When WMoTiC3 (P-6) is calculated with r²SCAN+rVV10, the DOS within ~0.2 eV of EF is 0.686 states/eV per atom.
When Cs2US2F2 (C2/m) is calculated with r²SCAN+rVV10 shifted to the HSE06 gap, the refractive index extrapolated to infinite wavelength is 1.87, the electronic part of the relative permittivity (εel) is 3.49, the refractive index n (λ = 589 nm) is 1.92, the long-wavelength birefringence is 0.269, the birefringence at 589 nm is 0.326 and the Abbe number is 21.